DFT results

Task: estimate the r²SCAN+rVV10 result for RbBiMnTe3 (P21/m).
Answer: hole mass (along b) 0.52 m_e, hole mass (at 9° from the normal to the bc plane) 2.5 m_e and hole mass (at 9° from c) 6.1 m_e

Task: estimate the r²SCAN+rVV10 result for KAsSe₂ (Cc) (remark: without LO-TO splitting).
Answer: highest zone-center phonon frequency 292 cm-1

Q: What does r2SCAN meta-GGA give for aluminum-site gallium (site 2 of 2) in TiNb₂Ru₆Al₃ (C2/m) (1 in 6)?
A: The density of states within about 0.4 eV of the Fermi level is 0.465 states/eV per atom.

Q: What does r2SCAN meta-GGA give for TaNbRu (P3m1)?
A: The absorption of a small sphere in water (400 to 700 nm) is 8.1 μm²/μm³ and the absorption of a small sphere in water (700 to 1350 nm) is 2.3 μm²/μm³.

Task: estimate the r2SCAN meta-GGA result for a dilute Sn impurity in Mo₃Al₈ (C2/m) (remark: it replaces Al; with a chemical potential of -0.44 eV for the replaced atom).
Answer: heat of solution from its element 0.58 eV

Task: estimate the r2SCAN meta-GGA result for D019 Co₃Pt (P6₃/mmc).
Answer: mean phonon frequency (Co) 210 cm-1 and mean phonon frequency (Pt) 127 cm-1

Q: What does r2SCAN meta-GGA give for Na₄Cd₂Si₃O₁₀ (C2/c) (at 300 K)?
A: The cubic forces at classical thermal displacements percent of harmonic is 16, the four phonon percent of heat carrying phonons scattering is 14 and the tunnelling percent of conductivity is 25.

Task: estimate the HSE06 hybrid DFT result for Ca₂NiRhO₆ (C2/m).
Answer: computed least direct gap 1.01 eV

Task: estimate the r²SCAN+U result for NiP₄O₁₁ (P2₁/c).
Answer: net magnetic moment 0.1 μB/atom

Q: What does MACE-MPA-0 (machine-learned potential) give for Pb₄Sn₂S₂TeSe₃ (Amm2)?
A: The formation energy is -0.5 eV/atom.

Q: What does r²SCAN+rVV10 give for KAg₂AmTe₄ (I4mm)?
A: The plasma frequency is 3.81 eV, the rms Fermi velocity is 5.49 ×10⁵ m/s, the resistivity times mean free path is 29.8 ×10⁻¹⁶ Ω m², the lowest plasma frequency is 0.31 eV, the highest plasma frequency is 4.67 eV and the resistivity times mean free path along best axis is 20.3 ×10⁻¹⁶ Ω m².

Q: What does r²SCAN+U give for SrFeP2O7 (P21/c)?
A: The distance to the next valence band of its spin is 0.00 eV.

Task: estimate the r2SCAN meta-GGA result for Ni₂IrAu (P4/mmm).
Answer: reflectance (450 nm) 63 %, reflectance (550 nm) 69 %, reflectance (633 nm) 74 % and reflectance (650 nm) 74 %

Task: estimate the r2SCAN meta-GGA result for AgCrZrS4 (Imma).
Answer: rms displacement along one axis at 0 K (Ag) 0.047 Å, rms displacement along one axis at 0 K (Cr) 0.044 Å, rms displacement along one axis at 0 K (Zr) 0.046 Å and rms displacement along one axis at 0 K (S) 0.051 Å

Q: What does r²SCAN with HSE06 band edges give for copper-site erbium in Rb₂Cu₂TiS₄ (P4₂/mcm) (remark: further charges may be stable)?
A: The emission width at 300 K (hole capture at charge 0) is 0.28 eV.

Task: estimate the HSE06 hybrid DFT result for Fe₆OF₁₁ (P1).
Answer: sizes of the largest moments within atomic spheres (Fe) 3.87 μB and sizes of the largest moments within atomic spheres (O) 0.24 μB